DFT results

[MEAM (force field)] A15 Fe in Pm-3n: volume of the unit cell = 95.68 Å³, number of atoms in the cell = 8
[LDA] Hf2NiAg in Fm-3m: cell volume (16 atoms) = 267.9 Å³, volume per atom = 16.75 Å³
[PET-MAD-S 1.6 (machine-learned potential)] In3AlP2Sb2 in Pm: unit cell volume = 458.4 Å³, number of atoms in the cell = 16
[r²SCAN] Sn₂Hg₃Se₂Te₃ in #12: volume of the unit cell (20 atoms) = 555.1 Å³